Task: estimate the GGA-PBEsol result for delafossite CoO2Pt.
Answer: volume of the conventional unit cell (hexagonal axes) 121.1 Å³ and number of formula units Z 3

Q: What does DFT-LDA give for B2PSb (R3m)?
A: The volume of the conventional unit cell (hexagonal axes, 24 atoms) is 347.3 Å³ and the volume per atom is 14.47 Å³.

Q: What does GGA-PBEsol give for In2GaAl3P6 (Cm)?
A: The volume of the conventional unit cell (24 atoms) is 526.7 Å³.

Task: estimate the r²SCAN result for Al4BP5 (R3m).
Answer: volume of the conventional unit cell (hexagonal axes) 565.7 Å³ and number of atoms in the cell 30

Task: estimate the GGA-PBEsol result for CGeSi4Sn2 (Pm).
Answer: volume of the conventional unit cell (8 atoms) 165.6 Å³ and volume per atom 20.70 Å³

Q: What does GGA-PBEsol give for HfNbO6Pb2 (Fm-3m)?
A: The volume of the conventional unit cell is 542.8 Å³, the number of atoms in the cell is 40 and the volume per atom is 13.57 Å³.

Task: estimate the MACE-MPA-0 (machine-learned potential) result for Mn4O8Zn (C2/m).
Answer: volume of the conventional unit cell 308.9 Å³ and number of formula units Z 2

Q: What does PBE+D3(BJ) give for TaMoS2Se2 (P3m1)?
A: The volume of the conventional unit cell (12 atoms) is 231.3 Å³ and the volume per atom is 19.27 Å³.

Task: estimate the EAM (force field) result for CuPtZr4 (I422).
Answer: volume of the conventional unit cell (12 atoms) 235.0 Å³

Q: What does GGA-PBE give for VSn2 (P6422)?
A: The volume of the conventional unit cell is 179.4 Å³ and the number of formula units Z is 3.

Q: What does GGA-PBEsol give for Al3Nb2Ru (P63/mmc)?
A: The volume of the conventional unit cell (12 atoms) is 183.0 Å³.

Q: What does PBE+U give for F8Fe2Pr (Fmm2)?
A: The volume of the conventional unit cell is 595.8 Å³, the number of formula units Z is 4 and the volume per atom is 13.54 Å³.